Computed values

We ran r²SCAN+rVV10 on double perovskite BiCs<sub>2</sub>F<sub>6</sub>Na and found that its ρ<sub>calc</sub> is 5.43 g/cm^3, its energy above the convex hull of competing phases is -19 meV/atom and its E<sub>coh</sub> per atom is 3.97 eV atom⁻¹.
When AgBr<sub>2</sub>FeO [Pmmn] is calculated with r²SCAN+U+rVV10, the ρ<sub>calc</sub> is 5.63 g/cm^3 and the energy above the convex hull of competing phases is 51 meV/atom.
We ran PBE on HfO<sub>16</sub>Si<sub>4</sub>Sn<sub>2</sub>Zr [P-4m2] and found that its ρ<sub>calc</sub> is 5.468 g/cm^3, its mean nearest-neighbour (NN) spacing is 1.725 Å, its a is 6.624 Å, its lattice constant c is 6.060 Å, its avg. distance from Hf to its 8 NNs is 2.193 Å and its avg. distance from Zr to its 8 NNs is 2.204 Å.
When LaPbSbTh [R3m] is calculated with r2SCAN, the ρ<sub>calc</sub> is 8.40 g/cm^3, the energy above the convex hull of competing phases is 18 meV/atom, the E<sub>coh</sub> per atom is 4.80 eV atom⁻¹ and the D(E<sub>F</sub>) is 0.18 per eV per atom.
When kesterite copper zinc tin selenide is calculated with r2SCAN, the ρ<sub>calc</sub> is 5.63 g/cm^3, the energy above the convex hull of competing phases is 6 meV/atom and the E<sub>coh</sub> per atom is 3.30 eV atom⁻¹. Experiment gives it a density of 5.67 g/cm³.
When AlLaSi [I4<sub>1</sub>md] is calculated with PBEsol, the ρ<sub>calc</sub> is 4.83 g/cm^3 and the D(E<sub>F</sub>) is 0.10 per eV per atom.
When Nb2BP [P63/mmc] is calculated with PBE, the ρ<sub>calc</sub> is 6.65 g/cm^3, the energy above the convex hull of competing phases is 48 meV/atom, the E<sub>coh</sub> per atom is 6.80 eV atom⁻¹ and the D(E<sub>F</sub>) is 0.30 per eV per atom.
We ran r2SCAN on CaMnO3 [Pnma] and found that its ρ<sub>calc</sub> is 4.64 g/cm^3, its energy above the convex hull of competing phases is 4 meV/atom and its E<sub>coh</sub> per atom is 5.39 eV atom⁻¹.
We ran r2SCAN on double perovskite barium magnesium tungstate and found that its ρ<sub>calc</sub> is 7.20 g/cm^3 and its E<sub>coh</sub> per atom is 6.09 eV atom⁻¹.
When CMg<sub>2</sub>Zr<sub>2</sub> [P-3m1] is calculated with r2SCAN, the ρ<sub>calc</sub> is 4.05 g/cm^3, the energy above the convex hull of competing phases is -5 meV/atom, the E<sub>coh</sub> per atom is 4.93 eV atom⁻¹ and the D(E<sub>F</sub>) is 0.51 per eV per atom.
We ran r²SCAN+U on Ba<sub>5</sub>Ni<sub>5</sub>O<sub>14</sub> [P-3m1] and found that its ρ<sub>calc</sub> is 6.08 g/cm^3 and its energy above the convex hull of competing phases is 86 meV/atom.
We ran r2SCAN on LiMgSi [P-62m] and found that its ρ<sub>calc</sub> is 1.88 g/cm^3, its E<sub>coh</sub> per atom is 2.80 eV atom⁻¹ and its D(E<sub>F</sub>) is 0.143 per eV per atom.
We ran PBE on LiSiZr [Pnma] and found that its ρ<sub>calc</sub> is 4.32 g/cm^3, its energy above the convex hull of competing phases is 91 meV/atom, its E<sub>coh</sub> per atom is 4.66 eV atom⁻¹ and its D(E<sub>F</sub>) is 0.45 per eV per atom.
When AgC [P-6m2] is calculated with r2SCAN, the ρ<sub>calc</sub> is 5.21 g/cm^3, the energy above the convex hull of competing phases is 923 meV/atom and the E<sub>coh</sub> per atom is 4.32 eV atom⁻¹.
We ran PBE on Ir<sub>2</sub>RuZn [P-6m2] and found that its ρ<sub>calc</sub> is 16.11 g/cm^3, its energy above the convex hull of competing phases is 32 meV/atom, its E<sub>coh</sub> per atom is 5.71 eV atom⁻¹ and its D(E<sub>F</sub>) is 1.08 per eV per atom.
When Fe<sub>3</sub>N<sub>12</sub>W<sub>7</sub> [C2/m] is calculated with r2SCAN, the ρ<sub>calc</sub> is 11.93 g/cm^3, the energy above the convex hull of competing phases is 0 meV/atom, the E<sub>coh</sub> per atom is 6.26 eV atom⁻¹ and the D(E<sub>F</sub>) is 0.09 per eV per atom.